Simulation summary

| compound | space group | system | theory | result |
|---|---|---|---|---|
| Ca5Pb6Bi4Te18 | C2/m, No. 12 | - | r2SCAN+rVV10 | density 6.75 g/cm³; energy above competing phases 66 meV/atom; cohesive energy 3.35 eV/atom; states at Fermi level 0.43 per eV per atom |
| Ir2MoSi | P4/mmm, No. 123 | - | r2SCAN meta-GGA | electrons per atom (filled shells, Ir 5d) 8.0; band centre from the Fermi level (filled shells, Ir 5d) -4.51 eV; electrons per atom (filled shells, Mo 4d) 5.2; band centre from the Fermi level (filled shells, Mo 4d) -3.23 eV; electrons per atom (filled shells, Si 3p) 2.7; band centre from the Fermi level (filled shells, Si 3p) -6.81 eV |
| Fe2ZnSi | P4/mmm, No. 123 | +4.5% uniaxial strain along [001], other dimensions held | TM | density of states within about 0.2 eV of the Fermi level 0.957 states/eV per atom; mean Fermi velocity 2.642 10⁵ m/s; spin polarisation near the Fermi level -67.87 %; largest spin moment on one atom 0.766 μB; energy relative to the unstrained cell 17.60 meV/atom; uniaxial stress, positive in tension 10.86 GPa |
| ZnPt2Si2 | C2/m, No. 12 | - | GGA-PBEsol | energy of formation -0.53 eV per atom |
| Al2BPAs2 | P3m1, No. 156 | at 12 GPa | GGA-PBEsol | lowest optical phonon at the zone centre (negative if imaginary) 35.13 cm⁻¹ |
| C4H8Br2CdN8 | P21/c, No. 14 | - | r2SCAN+rVV10 | mean electron mass 0.76 electron masses |
| Al2TiO5 | Cmc21, No. 36 | - | r2SCAN meta-GGA | strongest Raman line 847 cm-1; strongest Raman line percent of area 12; strongest Raman line efficiency 130 ×10⁻⁹ per cm per sr; total Raman efficiency 1100 ×10⁻⁹ per cm per sr; mean electronic permittivity 3.85 |
| MgAl2S4 | R-3m, No. 166 | at 600 K | r2SCAN+rVV10 | median speed (heat carriers along the best direction) 2.8 km/s; median lifetime (heat carriers along the best direction) 5.7 ps |
| HfSe2 monolayer in contact with VSe2 | - | - | r2SCAN+rVV10 | unrelaxed work of separation 0.266 J/m²; spacing 3.41 Å; work function of the contact 5.23 eV; change of vacuum level on adding the sheet 0.00240 eV |
| Au2Al2Se3Te | C2, No. 5 | at 6 GPa | r2SCAN+D3(BJ) | volume 22.0 Å³ per atom |
| Na6MnTe4 | P63mc, No. 186 | - | r2SCAN+rVV10 | rms displacement along one axis at 0 K (Na) 0.080 Å; rms displacement along one axis at 0 K (Mn) 0.052 Å; rms displacement along one axis at 0 K (Te) 0.047 Å |
| Sc3HfZn8 | P3m1, No. 156 | - | r2SCAN meta-GGA | nearest neighbours (Zn–Zn) 2.53 Å; nearest neighbours (Sc–Zn) 2.98 Å; nearest neighbours (Hf–Zn) 3.00 Å |
| Na2Hf2O5 | C2/m, No. 12 | +0.75% uniaxial strain along [100] | SOGGA | calculated band gap 3.50 eV |
| C14H14B2N2NiO8S4 | P-1, No. 2 | - | HSE06 hybrid DFT | calculated band gap 2.31 eV |
| NaTiO(AsO4) | P21/c, No. 14 | - | r2SCAN meta-GGA | rms displacement at 298 K (As, a) 0.066 Å; rms displacement at 298 K (As, b) 0.063 Å; rms displacement at 298 K (As, c) 0.071 Å; rms displacement at 298 K (O, a) 0.090 Å; rms displacement at 298 K (O, b) 0.090 Å; rms displacement at 298 K (O, c) 0.094 Å |
| ErPt4In | F-43m, No. 216 | - | r2SCAN meta-GGA | bulk modulus 183 GPa |